1. beta-MgSO4: evGW0 calculated energy band gap 10.12 eV
2. SnZr4Hf3 in Pmm2: MACE-MPA-0 (machine-learned potential) softest optical mode frequency at q = 0 (negative if unstable) 43.87 cm^-1
3. LiCrGe2O6 in C2/c: r²SCAN+U (V_filled − V_empty)/V_empty for Li insertion 2.7 %, V_avg for 100% Li extraction 4.60 V, avg. E_bind of Li in the lattice 4.60 eV per atom, energy above competing phases after complete Li removal 148 meV/atom, E_hull after complete Li extraction 148 meV/atom
4. VTaNbC2 in R3m: DFT-PBEsol crystal density 9.887 g/cc, nearest-neighbor distance averaged over all atoms 2.128 angstrom, unit-cell parameter a 3.070 angstrom, unit-cell edge length c 21.54 angstrom, mean bond length between the Nb site and its 3 nearest neighbours 2.131 angstrom
5. ordered Sr0.5Ca0.5F2 in P4/mmm: PET-OMAD-S (machine-learned potential) V/N 14.6 A^3/atom
6. Sn3Th5(100) in I4/mcm: DFT-PBE (remark: perhaps lowered by a distortion) specific surface energy 1.04 J m-2
7. RhCo2Cl6 in Pnnm: DFT-r2SCAN maximum local moment m_max 2.52 μB, magnetization 0.00 T, energy of the lowest non-ferromagnetic order relative to the ferromagnetic state -17 meV per magnetic atom
8. AlAgSi in P4/nmm: DFT-PBE density of states N(E) averaged over approximately EF ± 0.2 eV 0.279 states/eV per atom
9. Co3CuY4O12 in P-1: r²SCAN+U crystal density 6.25 g/cc, decomposition energy ΔEd (compound minus competing phases) 7 meV/atom
10. ordered FeAs0.5P0.5 in P21/m: DFT-r2SCAN maximum local moment m_max 1.62 μB, magnetization 0.00 T, abs(P(EF)) 0.0 %, energy of the lowest non-ferromagnetic order relative to the ferromagnetic state -122 meV per magnetic atom
11. TiSiO4 in F-43m: LDA+U (remark: doubtful) direction-averaged hole mass mh (harmonic mean) 1.610 mₑ
12. alpha-CaB2H8 in Fddd: DFT-r2SCAN ε∞ (r2SCAN) 2.61
13. NbZrI4 in Cm, wavelength: 633, thickness: 10: PBE+D3 minimum plasma energy over polarizations 0.13 eV, width of the transparency window above the lowest plasmon 0.15 eV, reflectivity at 633 nm 34 %, quasi-static Q_LSPR (−ε1/ε2) at 633 nm 0.00, CIELAB L* 64, CIE a* 2
14. Y-segregated Σ5(310) GB in Ag: VASP (PBEsol) boundary energy σGB -0.083 J m-2, W_sep 2.39 J m-2, E_seg of the least bound solute -1.17 eV, excess free volume per unit boundary area 1.19 angstrom
15. Mo3Nb in P4/mmm: DFT-PBEsol softest optical mode frequency at q = 0 (negative if unstable) 170.0 cm^-1, basal-plane resistivity due to electron-phonon scattering at 300 K 4.381 μΩ·cm, phonon resistivity ρph parallel to c at T = 300 K 4.617 μΩ·cm, electron-phonon coupling constant λ 0.276, mean free path of electrons at 300 K 18.26 nm
16. CoCuKF7 in P21: DFT-HSE06 bandgap calculated with the HSE06 hybrid functional 3.41 eV